{"formula": "gallium tantalate (GaTaO4)", "sg": "Cmmm", "xc": "PBEsol", "lowest optical phonon at the zone centre (negative if imaginary) [cm⁻¹]": 97.13, "mean electronic relative permittivity": 5.155, "mean linear thermal expansion coefficient at 300 K [10⁻⁶/K]": 5.398, "mean Grüneisen parameter at 300 K": 1.097, "heat capacity at constant pressure at 300 K [J/(mol K)]": 113.58, "entropy at 298.15 K [J/(mol K)]": 113.76}
{"formula": "Ra2ScO3F", "sg": "I4mm", "xc": "r2SCAN", "isochoric heat capacity (50 K) [J/(mol K)]": 43.4, "isochoric heat capacity (100 K) [J/(mol K)]": 86.8, "isochoric heat capacity (200 K) [J/(mol K)]": 133.7, "isochoric heat capacity (298 K) [J/(mol K)]": 152.6, "isochoric heat capacity (600 K) [J/(mol K)]": 168.0, "isochoric heat capacity (1000 K) [J/(mol K)]": 172.2}
{"formula": "Ce3Au2Sb3", "sg": "P63/mmc", "xc": "r²SCAN+rVV10", "energy above hull [meV/atom]": 6, "cohesive energy [eV/atom]": 4.72, "states at Fermi level [per eV per atom]": 0.29, "unenhanced Sommerfeld coefficient [mJ/(mol K²)]": 5.44, "density [g/cm³]": 8.78}
{"formula": "CoPd2Te2", "sg": "Ibam", "xc": "r2SCAN", "energy above hull [meV/atom]": 72, "cohesive energy [eV/atom]": 3.72, "states at Fermi level [per eV per atom]": 0.39, "unenhanced Sommerfeld coefficient [mJ/(mol K²)]": 4.55, "density [g/cm³]": 9.54, "formation energy with spin-orbit coupling [eV/atom]": -0.217}
{"formula": "TlAgSe", "sg": "P-6m2", "xc": "r²SCAN+rVV10", "energy above hull [meV/atom]": 29, "cohesive energy [eV/atom]": 3.02, "states at Fermi level [per eV per atom]": 0.016, "unenhanced Sommerfeld coefficient [mJ/(mol K²)]": 0.12, "density [g/cm³]": 8.40, "formation energy with spin-orbit coupling [eV/atom]": -0.231, "observed": "TlAgSe (TiNiSi type, Pnma): density = 8.93 g/cm³ (X-ray diffraction); TlAgSe (phase not stated): formation enthalpy = -75.8 kJ/mol (298 K, EMF)"}
{"formula": "Ca7Pd2Ag2", "sg": "Imm2", "xc": "r2SCAN", "energy above hull [meV/atom]": 35, "cohesive energy [eV/atom]": 2.98, "states at Fermi level [per eV per atom]": 0.48, "unenhanced Sommerfeld coefficient [mJ/(mol K²)]": 12.5, "density [g/cm³]": 3.74}
{"formula": "lithium orthoniobate (Li3NbO4)", "sg": "Pmn21", "case": "element: Li", "xc": "harmonic phonons in HSE06 (as a correction to r²SCAN's)", "ratio of the lowest phonon gap's upper edge to its lower (1 if there is no gap) by HSE06": 1.1, "zero-point energy by HSE06 [meV per atom]": 75.0, "vibrational entropy at 298 K by HSE06 [J/(mol K)]": 129.6, "harmonic heat capacity at 298 K by HSE06 [J/(mol K)]": 144.8, "mean frequency of Li's vibrations by HSE06 [cm⁻¹]": 401, "mean force constant of Li by HSE06 [N/m]": 69}
{"formula": "HfFeCoGa", "sg": "F-43m", "xc": "PBEsol+DMFT", "electronic heat capacity coefficient γ [mJ/(mol K²)]": 1.496}
{"formula": "Ti4Ir3RhSb4", "sg": "P-43m", "xc": "PET-OMAD-S (machine-learned potential)", "mean linear thermal expansion coefficient at 300 K [10⁻⁶/K]": 3.760, "mean Grüneisen parameter at 300 K": 0.844, "heat capacity at constant pressure at 300 K [J/(mol K)]": 281.5, "entropy at 298.15 K [J/(mol K)]": 392.5}
{"formula": "Heusler NdAg2In", "xc": "r2SCAN", "isochoric heat capacity (50 K) [J/(mol K)]": 59.2, "isochoric heat capacity (100 K) [J/(mol K)]": 85.6, "isochoric heat capacity (200 K) [J/(mol K)]": 96.0, "isochoric heat capacity (298 K) [J/(mol K)]": 98.0, "isochoric heat capacity (600 K) [J/(mol K)]": 99.2, "isochoric heat capacity (1000 K) [J/(mol K)]": 99.6}
{"formula": "TiCrMn2", "sg": "P4/mmm", "xc": "r2SCAN", "cohesive energy [eV/atom]": 3.73, "states at Fermi level [per eV per atom]": 0.65, "unenhanced Sommerfeld coefficient [mJ/(mol K²)]": 6.12, "density [g/cm³]": 6.09}
{"formula": "CoCu3", "sg": "Cmmm", "xc": "PBEsol+DMFT", "electronic heat capacity coefficient γ [mJ/(mol K²)]": 30.840}